DFT results

Crystal & Symmetry & Theory & Reflectivity at 450 nm [%] & Reflectivity at 550 nm [%] & Reflectivity at 633 nm [%] & Reflectivity at 650 nm [%] \\
\hline
SrCa$_2$Ga$_2$ & P4/mbm, No. 127 & r2SCAN & 63 & 74 & 68 & 66 \\
CaRhIn & P$\bar{6}$2m, No. 189 & r2SCAN & 60 & 59 & 63 & 63 \\
ScNiP & Pnma, No. 62 & r2SCAN & 47 & 49 & 52 & 52 \\
Zr$_3$As$_2$P & Immm, No. 71 & r2SCAN & 43 & 40 & 41 & 42 \\